{"formula": "cubic ruthenium metal", "sg": "Fm-3m", "xc": "GGA-PBEsol", "cell volume (4 atoms) [Å³]": 53.48}
{"formula": "orthorhombic ordered In0.5Ga0.5F2", "sg": "Pnma", "xc": "r²SCAN", "volume of the conventional unit cell (24 atoms) [Å³]": 345.8}
{"formula": "tetragonal Ba2Mg2As2O", "sg": "I4/mmm", "xc": "r²SCAN", "unit cell volume [Å³]": 330.9, "number of formula units Z": 2}
{"formula": "trigonal In2AgSn2", "sg": "P-3m1", "xc": "GGA-PBEsol", "volume of the conventional unit cell [Å³]": 128.5, "number of formula units Z": 1, "volume per atom [Å³]": 25.71}
{"formula": "tetragonal Tl5Te2I", "sg": "I4/mcm", "xc": "r2SCAN+rVV10", "volume of the unit cell (Z = 4) [Å³]": 1098, "volume per atom [Å³]": 34.31}
{"formula": "monoclinic Pb3BiNiNb3O13", "sg": "Cc", "xc": "r²SCAN", "volume of the conventional unit cell [Å³]": 1188, "number of atoms in the cell": 84}
{"formula": "monoclinic K2TlBi2F10", "sg": "P2_1/c", "xc": "r²SCAN", "unit cell volume [Å³]": 1006, "number of atoms in the cell": 60}
{"formula": "orthorhombic ordered W0.5Mo0.5O3", "sg": "Cmmm", "xc": "PET-OMAD-S (machine-learned potential)", "volume of the conventional unit cell [Å³]": 719.4, "number of atoms in the cell": 48}
{"formula": "orthorhombic RbPt4Sb2", "sg": "Cmcm", "xc": "r2SCAN+rVV10", "volume of the unit cell (28 atoms) [Å³]": 634.8}
{"formula": "rhombohedral Mg2ZrSiO6", "sg": "R3", "xc": "r²SCAN", "unit cell volume (hexagonal axes, Z = 3) [Å³]": 299.4}
{"formula": "In2GaAlN4", "sg": "Pm", "xc": "GGA-PBE", "volume of the conventional unit cell [Å³]": 107.5, "number of formula units Z": 1, "volume per atom [Å³]": 13.44}
{"formula": "orthorhombic Na2AgSnBr5", "sg": "Cmc2_1", "xc": "r2SCAN+rVV10", "volume of the unit cell [Å³]": 1058, "number of formula units Z": 4}